Simulation summary

- rhombohedral MnSnF6 (manganese tin fluoride) (R-3): r2SCAN+U shifted to the HSE06 gap onset of direct absorption at 1 per μm 4.68 eV, calculated onset above band gap 0.60 eV, onset of direct absorption at 10 per μm 5.57 eV, direct absorption at 589 nm 0.00 per μm, efficiency of an ideal solar cell 0.5 μm thick by direct absorption 0.0 %
- tetragonal Mg4HgS5 (magnesium mercury sulfide) (I-4): G0W0 from r2SCAN calculated band gap by G0W0 4.20 eV